First-principles data

MACE-MPA-0+D3(BJ) (machine-learned potential) gives α-cristobalite SiO2 (P41212) a volume of the unit cell (12 atoms) of 168.1 Å³.
GGA-PBE predicts that SiGe3S8 (C2, No. 5) has a volume of the unit cell of 592.7 Å³ and a number of atoms in the cell of 24.
r²SCAN predicts that Ni7Pt (Fm-3m, No. 225) has a volume of the unit cell of 361.0 Å³ and a number of atoms in the cell of 32.
LDA predicts that TiHf4 (R-3m, No. 166) (remark: doubtful) has a volume of the unit cell (hexagonal axes) of 293.4 Å³ and a number of formula units Z of 3.
PET-OMat-S (machine-learned potential) gives LiBeP (P4/nmm, No. 129) a volume of the unit cell (6 atoms) of 77.99 Å³.
HSE gives Y3IrZn2 (P4/mmm, No. 123) a volume of the unit cell of 132.0 Å³ and a number of atoms in the cell of 6.
SevenNet-l3i5 (machine-learned potential) predicts that Ta8W (I4/mmm, No. 139) has a volume of the unit cell of 325.3 Å³, a number of formula units Z of 2 and a volume per atom of 18.07 Å³.
r²SCAN gives NaAgMnTe2 (Fdd2, No. 43) a volume of the unit cell of 1208 Å³, a number of formula units Z of 8 and a volume per atom of 30.21 Å³.